formula	symmetry	system	functional	remark	result
Ca4TiN4	P-1, no. 2	Ti-on-Ca antisite defect (TiCa), most favourable growth environment for this defect, position 2i, (x, y, z) = (0.26, 0.77, 0.52)	r2SCAN with HSE06 band edges	further charges may be stable	E_form at the VBM (q = +2) -3.13 eV; E_form at the VBM (q = +1) -1.22 eV
Pr2NiO4	Cmce	-	r2SCAN+U	has imaginary modes; without LO-TO splitting	highest optical phonon frequency at Γ 708 cm^-1
M'-erbium tantalate	-	T/K = 300	r²SCAN	-	κL along a 7.4 W/(m·K); phonon thermal conductivity along b 4.4 W/(m·K); lattice thermal conductivity along the c axis 7.4 W/(m·K)
CuCoMnTe3	P21/m, no. 11	-	r2SCAN+rVV10	-	(ρλ)_max (worst transport axis) 185 ×10⁻¹⁶ Ω m²; transport spin polarization 3 %
PbSnS2	Pmmn, no. 59	(010) face, film 5.8 angstroms in thickness	WC	-	surface ionization potential 4.31 eV
SrSi (strontium monosilicide)	Cmcm, no. 63	-	r²SCAN	-	(ρλ)_max (worst transport axis) 64.1 ×10⁻¹⁶ Ω m²
PtInAl	Pnma, no. 62	-	r²SCAN	-	color coordinate L* 81; a* coordinate in CIELAB color space 0.00; CIELAB yellow-blue coordinate b* 2; C* (CIELAB color) 2
In2Se (indium(I) selenide)	Pnnm, no. 58	-	r2SCAN+rVV10	-	avg. Bader charge (In) 0.46 e; avg. Bader charge (Se) -0.92 e